Computed values

Formula, Space group, Theory, Result
TiAuGa, "F-43m, cubic", PBEsol, unit cell volume (12 atoms) 218.0 Å³
chalcopyrite ZnGeP2, "I-42d, tetragonal", r2SCAN, unit cell volume (16 atoms) 318.2 Å³
Zn3BN3, "P2_1/c, monoclinic", r2SCAN, unit cell volume (28 atoms) 298.5 Å³; volume per atom 10.66 Å³
SiGe9, "R3m, rhombohedral", GFN1-xTB (tight binding), unit cell volume (hexagonal axes) 723.5 Å³; number of formula units Z 3
TiPt2, I4/mmm, r2SCAN, unit cell volume (6 atoms) 93.48 Å³
PrZrN2, "R-3m, rhombohedral", r2SCAN, "unit cell volume (hexagonal axes, 12 atoms) 172.4 Å³; volume per atom 14.37 Å³"
Li4CuNCl2, Immm, r²SCAN+D3(BJ), unit cell volume 241.3 Å³; number of formula units Z 2
Ga3AlN4, "Cm, monoclinic", LDA, unit cell volume (16 atoms) 174.1 Å³
Zn2STe, "R3m, rhombohedral", PBEsol, unit cell volume (hexagonal axes) 845.3 Å³; number of atoms in the cell 36
WAu, "Pm-3m, cubic", PBEsol, unit cell volume 32.81 Å³; number of formula units Z 1
La3CuGe2, Pnma, r2SCAN, unit cell volume 644.6 Å³; number of atoms in the cell 24
Pt5Zn3, Pbam, HSE03, unit cell volume 233.6 Å³; number of formula units Z 2